{"compound": "calcium cadmium neptunium oxide (Ca₂CdNpO₆)", "space_group": "R3", "method": "DFT (r2SCAN)", "dNN(Np–O) [Å]": 2.07, "dNN(Cd–O) [Å]": 2.25, "dNN(Ca–O) [Å]": 2.31}
{"compound": "potassium gadolinium copper fluoride (KGdCu₂F₈)", "space_group": "I422", "method": "r²SCAN+U", "dNN(Cu–F) [Å]": 1.89, "dNN(Gd–F) [Å]": 2.32, "dNN(K–F) [Å]": 2.62}
{"compound": "LaY2Rh", "space_group": "Cmcm", "method": "DFT (r2SCAN)", "dNN(La–Rh) [Å]": 2.85, "dNN(Y–Rh) [Å]": 2.89}
{"compound": "francium iron iodide (FrFeI₃)", "space_group": "C2/c", "method": "r²SCAN+U+rVV10", "dNN(Fe–I) [Å]": 2.82, "dNN(Fr–I) [Å]": 4.06}
{"compound": "Mn₂ZnBa₆Cl₆F₁₂", "space_group": "P-3", "method": "r²SCAN+U", "dNN(Mn–F) [Å]": 2.13, "dNN(Zn–Cl) [Å]": 2.48, "dNN(Ba–F) [Å]": 2.63}
{"compound": "Cs2TaSBr5", "space_group": "I4mm", "method": "r²SCAN+rVV10", "dNN(Ta–S) [Å]": 2.19, "dNN(Ta–Br) [Å]": 2.56, "dNN(Cs–Br) [Å]": 3.71}
{"compound": "Hf4RhZn3", "space_group": "P4/mmm", "method": "DFT (r2SCAN)", "dNN(Hf–Rh) [Å]": 2.81, "dNN(Hf–Zn) [Å]": 2.84}
{"compound": "CsNaTiF6", "space_group": "Pbcm", "method": "DFT (r2SCAN)", "dNN(Ti–F) [Å]": 1.86, "dNN(Na–F) [Å]": 2.22, "dNN(Cs–F) [Å]": 3.01}